| Compound | Symmetry | Functional | Result |
|---|---|---|---|
| α-CsCl | Pm-3m | r2SCAN+rVV10 | cell volume V 68.16 Å³; number of atoms in the cell 2 |
| PbSnH8 | Amm2, #38 | rev-vdW-DF2 | unit cell volume (20 atoms) 240.6 Å³ |
| Cu2MgO4 | I41/a | DFT (r2SCAN) | cell volume V (Z = 4) 268.5 Å³; volume per atom 9.590 Å³ |
| TiInO3 | R3c, #161 | SevenNet-l3i5 (machine-learned potential) | cell volume (hexagonal axes, 30 atoms) 360.5 Å³ |
| MgGeP2 | I-42d, #122 | DFT (LDA) | cell volume 343.3 Å³; number of atoms in the cell 16; volume per atom 21.45 Å³ |
| ordered MgSe0.5Te0.5 | P4/mmm, #123 | DFT-PBEsol | unit cell volume 92.48 Å³; number of atoms in the cell 4; volume per atom 23.12 Å³ |
| Tb2SiI2 | P-3m1 | r2SCAN+rVV10 | cell volume (Z = 1) 162.6 Å³ |
| Sr2AgCuS2F2 | P-4m2, #115 | PET-MAD-S 1.6 (machine-learned potential) | unit cell volume (8 atoms) 143.4 Å³ |
| Cs3KPt2H4 | P-4m2 | PET-OMAD-S (machine-learned potential) | unit cell volume 275.3 Å³; number of atoms in the cell 10; volume per atom 27.53 Å³ |
| Ti4PtPd3Si8 | Pm | PET-MAD-S 1.6 (machine-learned potential) | cell volume V 234.3 Å³; number of formula units Z 1 |
| IrCoGa2 | P4/mmm | DFT (r2SCAN) | volume of the conventional unit cell (4 atoms) 51.16 Å³ |
| ordered Na1.5Li0.5WMo2Se4 | P-1, #2 | DFT (r2SCAN) | cell volume V (18 atoms) 364.3 Å³ |
| Al2Si | P3, #143 | DFT (r2SCAN) | cell volume 1266 Å³; number of atoms in the cell 72 |
| Cr2TeO5 | P21/m | r2SCAN+U | unit-cell volume 199.8 Å³; number of atoms in the cell 16; volume per atom 12.49 Å³ |
| PdCuAl2 | P-3m1, #164 | DFT-PBE | unit cell volume 65.31 Å³; number of formula units Z 1 |
| β-La2WO6 | - | DFT (r2SCAN) | cell volume 1000 Å³; number of atoms in the cell 72 |